First-principles data

tetragonal LiCu2InS4 (space group I-4) by r2SCAN+rVV10 -> volumetric mass density 4.00 g cm⁻³, formation energy ΔE_cp relative to the most competing phases 96 meV/atom, atomization energy per atom 3.72 eV/atom, density of states at the Fermi energy 0.73 per eV per atom